First-principles data

ThRhSbP (P4/nmm, no. 129) was studied in GGA-PBEsol, where its net moment equals 0.00 μB/formula unit.

CuFe<sub>2</sub>S<sub>6</sub> (P2<sub>1</sub>/c, no. 14) was studied in r2SCAN+rVV10 (remark: the magnetic order is undecided), where its net moment equals 0.44 μB/formula unit.

Within GGA-PBE, PdPb2 (Fm-3m) is found to have a net moment of 0.00 μB/formula unit.

Li<sub>2</sub>Hf<sub>2</sub>IrPtAlSn (I2<sub>1</sub>2<sub>1</sub>2<sub>1</sub>, no. 24) was studied in r²SCAN, where its net moment equals 0.00 μB/formula unit.

Within r²SCAN, Sr<sub>4</sub>As<sub>2</sub>O (I4/mmm, no. 139) is found to have a net moment of 0.00 μB/formula unit.

Within r²SCAN, NaNbO3 (P-1) is found to have a net moment of 0.00 μB/formula unit.

Sc<sub>6</sub>ZrTe<sub>9</sub> (P-31m, no. 162) was studied in r²SCAN (remark: the magnetic order is undecided), where its net moment equals 0.65 μB/formula unit.

Within r2SCAN+rVV10, β-MgMoO<sub>4</sub> (C2/m, no. 12) is found to have a net moment of 0.00 μB/formula unit.

Within HSE, Fe<sub>3</sub>CuNi<sub>2</sub>Ge<sub>2</sub> (Fmmm, no. 69) (remark: another spin order may be lower) is found to have a net moment of 9.34 μB/formula unit.

Within GGA-PBE, MnRh<sub>2</sub>N (I4/mmm, no. 139) is found to have a net moment of 2.2 μB/formula unit.

Within r²SCAN, TiCuIn (Cmcm, no. 63) is found to have a net moment of 0.00 μB/formula unit.

NiInO<sub>3</sub> (R3, no. 146) was studied in r2SCAN+U, where its net moment equals 1.0 μB/formula unit.

Within r2SCAN+rVV10, Lu<sub>2</sub>BeSe<sub>4</sub> (Fd-3m, no. 227) is found to have a net moment of 0.00 μB/formula unit.

Within r²SCAN, Ra<sub>5</sub>Bi<sub>2</sub>O<sub>9</sub>Cl<sub>2</sub> (R-3m, no. 166) is found to have a net moment of 0.00 μB/formula unit.

Within r2SCAN+rVV10, RbLiO (Cmce) is found to have a net moment of 0.00 μB/formula unit.

Mn2AlB2 MAB phase (Cmmm) was studied in PBEsol+SOC (remark: other calculations of this phase find no net moment), where its net moment equals 0.68 μB/formula unit.